{"compound": "monoclinic BaMo₂O₅F₄", "space_group": "P2₁", "method": "r2SCAN+rVV10", "volume of the unit cell (24 atoms) [Å³]": 331.2}
{"compound": "Hf10PdPt", "space_group": "C2/m", "method": "r2SCAN+SOC", "unit cell volume [Å³]": 495.5, "number of formula units Z": 2}